First-principles data

## AlB2-type WB2 (P6/mmm)
PET-OMat-S (machine-learned potential) results
unit-cell volume (Z = 1): 26.75 Å³
volume per atom: 8.916 Å³

## EuSrSb2As2 (Pm, no. 6)
MACE-MPA-0 (machine-learned potential) results
unit-cell volume: 168.7 Å³
number of formula units Z: 1